Within r2SCAN, Ba2Pb (Pnma) (element: Ba) is found to have a lowest frequency by r2SCAN among the optical phonons at the zone's centre and the waves that double the cell of 19 cm⁻¹.
Within r2SCAN, CsCuS (Cmcm) (element: Cu) is found to have a lowest frequency by r2SCAN among the optical phonons at the zone's centre and the waves that double the cell of 16 cm⁻¹.